Q: What does r2SCAN with HSE06 band edges give for N incorporated on the O sublattice (N_O) in GaInBa2O5 [Imma] (Wyck. 4c, x/a = 0.25, y/b = 0.25, z/c = 0.25)?
A: The zero-phonon transition energy for electron capture by the q = 0 defect is 1.56 eV, the structural relaxation energy after a defect of charge 0 captures an electron is 0.95 eV, the mean phonon energy E_ph for capture of an electron by the 0 charge state is 50 meV, the lower bound on the Huang–Rhys factor S for electron capture in charge state 0 is 18.9, the classical barrier height E_b for radiationless electron capture at defect charge 0 is 0.10 eV and the PL peak position for radiative electron capture by the 0 charge state is 0.61 eV.